First-principles data

formula, space group, theory, result
cubic Ti6ZnSn, Pm-3, r2SCAN meta-GGA, magnitude of CQ(Zn) 0.696 MHz; highest ν_NQR(Zn) 0.188 MHz; electric field gradient Vzz at Sn -0.46 ×10²¹ V/m²; η of the EFG at Sn 0.71
C20H34N2NiO4P2S4, P-1, r2SCAN+rVV10, magnitude of CQ(Ni) 14.0 MHz; highest ν_NQR(Ni) 7.14 MHz; electric field gradient Vzz at P -3.36 ×10²¹ V/m²; η of the EFG at P 0.40
triclinic Tl2Hg2Se2S, P-1, r2SCAN+rVV10, magnitude of CQ(S) 19.2 MHz; highest ν_NQR(S) 9.69 MHz
trigonal CsNaTcCl6, P-31c, r2SCAN+rVV10, magnitude of CQ(Na) 0.974 MHz; highest ν_NQR(Na) 0.487 MHz; electric field gradient Vzz at Tc -0.28 ×10²¹ V/m²; η of the EFG at Tc 0.01; magnitude of CQ(Tc) 0.869 MHz; highest ν_NQR(Tc) 0.145 MHz
CeScO2Se, P4mm, r2SCAN meta-GGA, magnitude of CQ(O) 0.804 MHz; highest ν_NQR(O) 0.237 MHz; electric field gradient Vzz at Se 3.97 ×10²¹ V/m²; η of the EFG at Se 0.22
K4MgBr6, R-3c, r2SCAN+rVV10, magnitude of CQ(Br) 67.3 MHz; highest ν_NQR(Br) 34.2 MHz
orthorhombic BaCaCdSb2, Cmc21, r2SCAN+rVV10, magnitude of CQ(Ca) 1.22 MHz; highest ν_NQR(Ca) 0.261 MHz; electric field gradient Vzz at Cd 5.07 ×10²¹ V/m²; η of the EFG at Cd 0.60
tetragonal BaPuTi2O6, P4/mmm, r2SCAN+U, magnitude of CQ(Ti) 6.41 MHz; highest ν_NQR(Ti) 1.37 MHz
hexagonal DyCu3Ga2, P6/mmm, r2SCAN meta-GGA, magnitude of CQ(Ga) 28.6 MHz; highest ν_NQR(Ga) 14.3 MHz
SrCaMg, I4mm, r2SCAN meta-GGA, magnitude of CQ(Ca) 0.444 MHz; highest ν_NQR(Ca) 0.095 MHz; electric field gradient Vzz at Mg 0.12 ×10²¹ V/m²; η of the EFG at Mg 0.00; magnitude of CQ(Mg) 0.595 MHz; highest ν_NQR(Mg) 0.179 MHz
monoclinic C12H6O2S2, P21/c, r2SCAN+rVV10, magnitude of CQ(S) 31.5 MHz; highest ν_NQR(S) 17.6 MHz
tetragonal Ra2InO3Cl, P4/nmm, r2SCAN meta-GGA, magnitude of CQ(Cl) 3.13 MHz; highest ν_NQR(Cl) 1.57 MHz
tetragonal MgNi2Ga2, P4/mbm, r2SCAN meta-GGA, magnitude of CQ(Ni) 11.0 MHz; highest ν_NQR(Ni) 5.83 MHz; electric field gradient Vzz at Ga -3.13 ×10²¹ V/m²; η of the EFG at Ga 0.23; magnitude of CQ(Ga) 13.0 MHz; highest ν_NQR(Ga) 6.54 MHz
rhombohedral Pd4In3Al, R3, r2SCAN meta-GGA, magnitude of CQ(Al) 9.19 MHz; highest ν_NQR(Al) 2.76 MHz
tetragonal KInBrCl, P4mm, r2SCAN+rVV10, magnitude of CQ(In) 49.2 MHz; highest ν_NQR(In) 8.20 MHz; electric field gradient Vzz at Br -6.38 ×10²¹ V/m²; η of the EFG at Br 0.00; magnitude of CQ(Br) 47.7 MHz; highest ν_NQR(Br) 23.8 MHz
tetragonal Li2MnOF3, P41, r2SCAN+U, magnitude of CQ(O) 4.53 MHz; highest ν_NQR(O) 1.25 MHz